According to r2SCAN+rVV10 shifted to the HSE06 gap, (NH4)2C4O4 (space group P21/c) has a direct absorption edge (α = 1 μm⁻¹) of 4.43 eV, a calculated absorption threshold measured from the band-gap energy of 0.24 eV, a direct absorption edge (α = 10 μm⁻¹) of 4.64 eV, a linear absorption coefficient (direct transitions, 589 nm) of 0.00 per μm and a limiting efficiency of a 0.5-micrometre-thick solar cell based on the direct absorption spectrum of 0.0 %.

At the r2SCAN+U shifted to the HSE06 gap level, tetragonal BaFeSi4O10 (space group #129) shows a direct absorption edge (α = 1 μm⁻¹) of 4.80 eV, a calculated absorption threshold measured from the band-gap energy of 0.74 eV, a direct absorption edge (α = 10 μm⁻¹) of 6.60 eV, a linear absorption coefficient (direct transitions, 589 nm) of 0.00 per μm and a limiting efficiency of a 0.5-micrometre-thick solar cell based on the direct absorption spectrum of 0.0 %.

At the r2SCAN+rVV10 shifted to the HSE06 gap level, triclinic C10H13CuN3O7 (space group #2) shows a direct absorption edge (α = 1 μm⁻¹) of 4.29 eV, a calculated absorption threshold measured from the band-gap energy of 0.64 eV, a direct absorption edge (α = 10 μm⁻¹) of 4.61 eV, a linear absorption coefficient (direct transitions, 589 nm) of 0.00 per μm and a limiting efficiency of a 0.5-micrometre-thick solar cell based on the direct absorption spectrum of 0.1 %.

At the r2SCAN shifted to the HSE06 gap level, monoclinic RbBeScO3 (space group #11) shows a direct absorption edge (α = 1 μm⁻¹) of 6.10 eV, a calculated absorption threshold measured from the band-gap energy of 0.30 eV, a direct absorption edge (α = 10 μm⁻¹) of 6.40 eV, a linear absorption coefficient (direct transitions, 589 nm) of 0.00 per μm and a limiting efficiency of a 0.5-micrometre-thick solar cell based on the direct absorption spectrum of 0.0 %.

According to r2SCAN shifted to the HSE06 gap, BaPu(BO3)2 (space group R-3) has a direct absorption edge (α = 1 μm⁻¹) of 2.96 eV, a calculated absorption threshold measured from the band-gap energy of 0.06 eV, a direct absorption edge (α = 10 μm⁻¹) of 4.65 eV, a linear absorption coefficient (direct transitions, 589 nm) of 0.00 per μm and a limiting efficiency of a 0.5-micrometre-thick solar cell based on the direct absorption spectrum of 4.6 %.

According to r2SCAN shifted to the HSE06 gap, Ba2AuScO4 (space group P4/mmm) has a direct absorption edge (α = 1 μm⁻¹) of 3.23 eV, a calculated absorption threshold measured from the band-gap energy of 0.18 eV, a direct absorption edge (α = 10 μm⁻¹) of 4.22 eV, a linear absorption coefficient (direct transitions, 589 nm) of 0.00 per μm and a limiting efficiency of a 0.5-micrometre-thick solar cell based on the direct absorption spectrum of 2.6 %.

At the r2SCAN+rVV10 shifted to the HSE06 gap level, hexagonal PrGdH2Br4 (space group #187) (remark: 4f levels left out) shows a direct absorption edge (α = 1 μm⁻¹) of 4.66 eV, a calculated absorption threshold measured from the band-gap energy of 0.15 eV, a direct absorption edge (α = 10 μm⁻¹) of 5.29 eV, a linear absorption coefficient (direct transitions, 589 nm) of 0.00 per μm and a limiting efficiency of a 0.5-micrometre-thick solar cell based on the direct absorption spectrum of 0.0 %.

According to r2SCAN+rVV10 shifted to the HSE06 gap, rhombohedral GdI3 (space group #148) has a direct absorption edge (α = 1 μm⁻¹) of 4.07 eV, a calculated absorption threshold measured from the band-gap energy of 0.41 eV, a direct absorption edge (α = 10 μm⁻¹) of 4.24 eV, a linear absorption coefficient (direct transitions, 589 nm) of 0.00 per μm and a limiting efficiency of a 0.5-micrometre-thick solar cell based on the direct absorption spectrum of 0.0 %.

According to r2SCAN shifted to the HSE06 gap, orthorhombic CsRb2CdF5 (space group #71) has a direct absorption edge (α = 1 μm⁻¹) of 7.18 eV, a calculated absorption threshold measured from the band-gap energy of 0.88 eV, a direct absorption edge (α = 10 μm⁻¹) of 7.84 eV, a linear absorption coefficient (direct transitions, 589 nm) of 0.00 per μm and a limiting efficiency of a 0.5-micrometre-thick solar cell based on the direct absorption spectrum of 0.0 %.

At the r2SCAN+rVV10 shifted to the HSE06 gap level, orthorhombic Cs4Br3Cl (space group #65) shows a direct absorption edge (α = 1 μm⁻¹) of 5.68 eV, a calculated absorption threshold measured from the band-gap energy of 0.03 eV, a direct absorption edge (α = 10 μm⁻¹) of 6.19 eV, a linear absorption coefficient (direct transitions, 589 nm) of 0.00 per μm and a limiting efficiency of a 0.5-micrometre-thick solar cell based on the direct absorption spectrum of 0.0 %.

According to r2SCAN shifted to the HSE06 gap, orthorhombic NaH2PO4·H2O (space group #33) has a direct absorption edge (α = 1 μm⁻¹) of 7.83 eV, a calculated absorption threshold measured from the band-gap energy of 0.68 eV, a direct absorption edge (α = 10 μm⁻¹) of 8.97 eV, a linear absorption coefficient (direct transitions, 589 nm) of 0.00 per μm and a limiting efficiency of a 0.5-micrometre-thick solar cell based on the direct absorption spectrum of 0.0 %.

According to r2SCAN+U shifted to the HSE06 gap, LiFeGe2O6 (space group C2/c) has a direct absorption edge (α = 1 μm⁻¹) of 4.15 eV, a calculated absorption threshold measured from the band-gap energy of 0.15 eV, a direct absorption edge (α = 10 μm⁻¹) of 4.63 eV, a linear absorption coefficient (direct transitions, 589 nm) of 0.00 per μm and a limiting efficiency of a 0.5-micrometre-thick solar cell based on the direct absorption spectrum of 0.0 %.

According to r2SCAN+U shifted to the HSE06 gap, MgMn2O4 (space group P21) has a direct absorption edge (α = 1 μm⁻¹) of 2.86 eV, a calculated absorption threshold measured from the band-gap energy of 0.10 eV, a direct absorption edge (α = 10 μm⁻¹) of 3.11 eV, a linear absorption coefficient (direct transitions, 589 nm) of 0.00 per μm and a limiting efficiency of a 0.5-micrometre-thick solar cell based on the direct absorption spectrum of 6.1 %.

At the r2SCAN+rVV10 shifted to the HSE06 gap level, triclinic C16H12NiO12 (space group #2) shows a direct absorption edge (α = 1 μm⁻¹) of 3.57 eV, a calculated absorption threshold measured from the band-gap energy of 0.71 eV, a direct absorption edge (α = 10 μm⁻¹) of 4.30 eV, a linear absorption coefficient (direct transitions, 589 nm) of 0.00 per μm and a limiting efficiency of a 0.5-micrometre-thick solar cell based on the direct absorption spectrum of 0.8 %.